Calculated properties

Crystal; Symmetry; Functional; Bulk modulus [GPa]
C14H4S12; P-1; r2SCAN+rVV10; 15
ordered W0.625Mo0.375; R32; MACE-MPA-0 (machine-learned potential); 260
Ba3Ca4Au4; Immm; r²SCAN; 31
La3Ni2Si2N3; I4/mmm; r²SCAN; 145
KSbI4; C2/m; r2SCAN+D3(BJ); 12
Pb3Nb2TiO9; P-3m1; PBEsol; 188
Y2VB6; P6/mmm; r²SCAN; 178
Ga5P2AsBi2; C2; PET-OMat-S (machine-learned potential); 51
Zn2Si2P3Sb; C2; SevenNet-l3i5 (machine-learned potential); 67
ordered Sr0.1875Ca0.8125; Amm2; r²SCAN; 16
Ca2MgIr2In3; Cm; r²SCAN; 68
wurtz-kesterite Li2CoSnS4; -; r²SCAN; 42